{"compound": "magnesite (MgCO3)", "space_group": "R-3c", "system": "+0.5% biaxial strain in the (0001) plane", "method": "PBE+D4", "mean electron effective mass [electron masses]": 1.15}
{"compound": "trigonal RbAlSe2O8", "space_group": "P-3m1", "method": "r2SCAN", "density [g/cm³]": 3.46, "energy above competing phases [meV/atom]": 62, "cohesive energy [eV/atom]": 4.12}
{"compound": "hexagonal CuLaSi", "space_group": "P6_3/mmc", "method": "PBEsol", "formation energy [eV per atom]": -0.6}
{"compound": "orthorhombic Sn3PbNiSr", "space_group": "Cmcm", "method": "PBE", "density [g/cm³]": 7.56, "energy above competing phases [meV/atom]": 39, "cohesive energy [eV/atom]": 3.46, "states at Fermi level [per eV per atom]": 0.50}